Calculated properties

| Compound | Symmetry | Functional | Remark | Result |
|---|---|---|---|---|
| ZrRu2Ge (zirconium ruthenium germanide) | Fm-3m, #225 | LDA | - | unit-cell volume 234.6 Å³; number of formula units Z 4 |
| SrPCl | I4mm, #107 | MACE-MPA-0 (machine-learned potential) | - | unit-cell volume 175.4 Å³; number of formula units Z 2; volume per atom 29.23 Å³ |
| RuCo2IrRh2Al6 | Pmm2, #25 | r²SCAN | - | unit-cell volume 151.6 Å³; number of atoms in the cell 12 |
| In2Ga2SbAs3 | C2, #5 | r²SCAN | - | unit-cell volume 431.4 Å³; number of formula units Z 2 |
| PbCd2Se3 (lead cadmium selenide) | P3m1, #156 | PET-OMAD-S (machine-learned potential) | - | unit-cell volume 374.6 Å³; number of atoms in the cell 12 |
| Hf-V-Rh compound Hf2V3Rh | R-3m, #166 | OFR2 | - | unit-cell volume (hexagonal axes) 285.3 Å³; number of formula units Z 3 |
| chiolite-type Na5Fe3F14 | P4/mnc, #128 | r²SCAN+U | - | unit-cell volume (44 atoms) 552.2 Å³; volume per atom 12.55 Å³ |
| Lu5Cu4Zr10N20 (lutetium copper zirconium nitride) | Cm, #8 | r²SCAN | - | unit-cell volume (Z = 2) 996.8 Å³ |
| beta-CsCl | - | PBE | - | unit-cell volume (8 atoms) 355.3 Å³ |
| Ba2HoInTe5 (barium holmium indium telluride) | Cmc21, #36 | r²SCAN+rVV10 | - | unit-cell volume 1304 Å³; number of formula units Z 4 |
| Ti-Ru compound Ti2Ru | I4/mmm, #139 | r²SCAN | - | unit-cell volume 91.03 Å³; number of atoms in the cell 6 |
| Ti3C2Ge | P63/mmc, #194 | LDA | - | unit-cell volume (Z = 2) 140.4 Å³ |
| NbV2O6 (niobium vanadium oxide) | P-3m1, #164 | PBE | - | unit-cell volume 86.33 Å³; number of formula units Z 1; volume per atom 9.592 Å³ |
| InGaAl2As2Sb2 | Fmm2 | PBE+D3(BJ) | - | unit-cell volume 874.5 Å³; number of formula units Z 4; volume per atom 27.33 Å³ |
| ScIn2N3 (scandium indium nitride) | Cmc21, #36 | PET-OMat-S (machine-learned potential) | - | unit-cell volume 374.2 Å³; number of atoms in the cell 24 |
| In5Sb4Bi | Imm2, #44 | PBEsol | - | unit-cell volume 706.2 Å³; number of formula units Z 2 |
| NbCoAs (niobium cobalt arsenide) | Pnma, #62 | PET-MAD-S 1.6 (machine-learned potential) | - | unit-cell volume (12 atoms) 165.6 Å³; volume per atom 13.80 Å³ |
| MgBi2S6 (magnesium bismuth sulfide) | C2/m, #12 | r²SCAN | - | unit-cell volume (Z = 2) 457.5 Å³ |
| InAl2GaN3As | Pm, #6 | PET-OMat-S (machine-learned potential) | - | unit-cell volume (8 atoms) 117.2 Å³ |
| CuCl2 (copper chloride) | I41/a, #88 | r²SCAN+U | - | unit-cell volume (24 atoms) 524.6 Å³ |
| Ba3SrO4 (barium strontium oxide) | I4/mmm, #139 | HSE06 | - | unit-cell volume 322.7 Å³; number of formula units Z 2; volume per atom 20.17 Å³ |
| W2S3Se | P3m1 | GFN1-xTB (tight binding) | doubtful: it relaxed to a cell whose proportions differ from the given one's by over 8% | unit-cell volume (6 atoms) 104.6 Å³; volume per atom 17.44 Å³ |
| Cs-Na-Bi compound Cs2NaBi | P63/mmc, #194 | r²SCAN+rVV10 | - | unit-cell volume 371.7 Å³; number of atoms in the cell 8 |
| GaNbO3 (gallium niobium oxide) | R-3, #148 | r²SCAN | - | unit-cell volume (hexagonal axes, 30 atoms) 497.1 Å³ |
| Rb3Cu3P2 | R-3m | r²SCAN | - | unit-cell volume (hexagonal axes, 24 atoms) 616.1 Å³ |
| Ag3VTe4 (silver vanadium telluride) | P-43m, #215 | r²SCAN+rVV10 | - | unit-cell volume (Z = 1) 252.0 Å³ |
| CsLaSTe | R3m, #160 | PET-MAD-S 1.6 (machine-learned potential) | - | unit-cell volume (hexagonal axes, Z = 3) 448.7 Å³; volume per atom 37.39 Å³ |
| SrAgInF6 (strontium silver indium fluoride) | P42nm, #102 | r²SCAN | - | unit-cell volume 306.4 Å³; number of atoms in the cell 18 |
| NaAgTe (sodium silver telluride) | F-43m, #216 | AM05 | - | unit-cell volume 320.7 Å³; number of formula units Z 4 |
| MnS (manganese sulfide) | R-3m, #166 | PET-OMat-S (machine-learned potential) | - | unit-cell volume (hexagonal axes) 92.27 Å³; number of formula units Z 3 |
| SiO2 | C2, #5 | HSE06 | - | unit-cell volume (Z = 8) 373.1 Å³ |
| SiC | I-4m2, #119 | r²SCAN | - | unit-cell volume 213.2 Å³; number of formula units Z 10 |